First-principles data

crystal; symmetry; case; method; remark; result
GaB4P5; Cm; -; GFN1-xTB (tight binding); -; "directionally averaged hole effective mass (harmonic mean) 0.247 m₀; Hill shear modulus 92.48 GPa; Young's modulus (Voigt–Reuss–Hill average) 224.4 GPa; polycrystalline Poisson's ratio ν (Hill average) 0.213; empirically estimated Vickers hardness 13.96 GPa"
HfZr3O8; Pmm2; +6.75% shear, axes [100] and [010]; PBEsol; doubtful; directionally averaged hole effective mass (harmonic mean) 1.193 m₀
GaAlAsP; Cm; +3% [100] uniaxial strain; PBEsol; -; "directionally averaged hole effective mass (harmonic mean) 0.222 m₀; elastic strain energy 7.038 meV atom⁻¹; σ_uniaxial (tensile > 0) 3.513 GPa"
TaVO5; P21/m; -; PBE; -; directionally averaged hole effective mass (harmonic mean) 2.504 m₀